Simulation summary

Crystal	Space group	Functional	Remark	Result
C$_{22}$H$_{24}$O$_{16}$Pr$_2$	#2	r2SCAN+rVV10	4f levels left out	energy above the convex hull 113 meV atom⁻¹; theoretical density 2.12 g/cm³
FrLuHgS$_3$ (francium lutetium mercury sulfide)	#63	r2SCAN+rVV10	-	energy above the convex hull 19 meV atom⁻¹; theoretical density 6.87 g/cm³; formation energy E$_f$ calculated with spin–orbit coupling (SOC) -1.469 eV/atom
BeSeO$_3$	#61	DFT-r2SCAN	-	energy above the convex hull 0.0 meV atom⁻¹; crystal binding energy relative to isolated atoms 4.60 eV/atom; theoretical density 3.74 g/cm³
Ca₂Mg₂PuN₄	C2/m, #12	DFT-r2SCAN	-	energy above the convex hull 29 meV atom⁻¹; crystal binding energy relative to isolated atoms 4.49 eV/atom; theoretical density 5.22 g/cm³; formation energy E$_f$ calculated with spin–orbit coupling (SOC) -1.176 eV/atom
ZrVBr$_6$ (zirconium vanadium bromide)	#162	r2SCAN+U+rVV10	-	energy above the convex hull 17 meV atom⁻¹; theoretical density 4.28 g/cm³